Calculated properties

CaBi2O4 (C2/m) | the Bethe-Salpeter equation for an X-ray absorption spectrum (on r2SCAN's bands) (remark: at one of O's 2 sites) | cross-section at the first peak of the O K edge by the Bethe-Salpeter equation: 1.93 Mb